DFT results

Q: What does r²SCAN give for Ca3Al2 (C2/c)?
A: The C44 is 21.1 GPa, the C55 is 28.7 GPa, the C66 is 21.4 GPa, the C15 is -14.8 GPa, the C25 is 10.2 GPa and the C35 is -2.4 GPa.

Task: estimate the r²SCAN+rVV10 result for orthorhombic SrGa2Se2S2 (Cccm) (at 600 K).
Answer: frequency at 50% cumulative lattice thermal conductivity for 100 nm grains 50 cm⁻¹ and frequency at 90% cumulative lattice thermal conductivity for 100 nm grains 160 cm⁻¹

Q: What does r²SCAN+rVV10 give for trigonal Cs3CaCd2Br9 (P-3m1)?
A: The minimum cadmium–bromine bond distance d_min is 2.74 angstrom, the minimum calcium–bromine bond distance d_min is 2.83 angstrom and the minimum cesium–bromine bond distance d_min is 3.90 angstrom.

Task: estimate the r²SCAN with HSE06's shift result for amorphous Al53Sr37P10 oxide (remark: a learned potential made the glass).
Answer: theoretical Tauc gap energy ET 5.433 eV and refractive index (633 nm) 1.654

Task: estimate the r²SCAN result for orthorhombic Zr2AsPS2 (Imm2).
Answer: bulk modulus B 114 GPa

Task: estimate the DSH result for wurtzite-derived ZnSiN2 (+5.4% shear strain between [001] and [100]) (remark: doubtful: differences from other cells or methods may come from unequal k-meshes, smearings or other settings).
Answer: theoretical lowest direct bandgap 5.775 eV

Q: What does r²SCAN+rVV10 give for orthorhombic CsYMnTe3 (Cmcm)?
A: The electron density-of-states effective mass is 4.8 m0, the effective density of states in the conduction band at room temperature is 2.6e+20 cm^-3, the gap to the next-higher conduction band in the same spin channel is 0.01 eV, the valence-band hole effective mass is 0.84 m0, the valence-band density-of-states effective mass is 1.2 m0 and the effective valence band density of states (300 K) is 3.2e+19 cm^-3.

Q: What does HSE06 + SOC give for electrons as charge carriers in tetragonal Pt4SeS3 (P-4m2)?
A: The S at carrier concentration 1e+18 cm⁻³ and T = 600 K is -643 uV/K, the S at carrier concentration 1e+19 cm⁻³ and T = 600 K is -446 uV/K, the S at carrier concentration 1e+20 cm⁻³ and T = 600 K is -254 uV/K and the S at carrier concentration 1e+21 cm⁻³ and T = 600 K is -92 uV/K.

Task: estimate the r²SCAN result for the (011) surface of Zr2TiN (Immm) (ending in half a plane of Ti over Zr).
Answer: outward displacement of the outermost Ti atoms relative to the slab centre -0.26 angstrom

Q: What does r²SCAN give for NiRh (C2/m)?
A: The EFG tensor eigenvalue Vzz for Ni is -1.49 ×10²¹ V/m², the ηQ(Ni) is 0.15, the absolute value of the nuclear quadrupole coupling constant of nickel is 5.85 MHz, the highest ν_NQR(Ni) is 2.94 MHz, the EFG tensor eigenvalue Vzz for Rh is -0.94 ×10²¹ V/m² and the ηQ(Rh) is 0.52.

Task: estimate the r²SCAN result for tetragonal Ba4PbO5 (I4) (+1% biaxial strain in the (001) plane).
Answer: theoretical lowest direct bandgap 3.074 eV

Task: estimate the r²SCAN, quasi-harmonic to first order result for LaMoBO6 (P21).
Answer: mean linear thermal expansion coefficient at room temperature from r2SCAN 7.4 ×10⁻⁶ K⁻¹, average linear thermal expansion coefficient from 300 to 1000 K calculated with r2SCAN 8.3 ×10⁻⁶ K⁻¹, Grüneisen γ (300 K, r²SCAN) 0.95 and r2SCAN thermal pressure coefficient at room temperature 2.10 MPa/K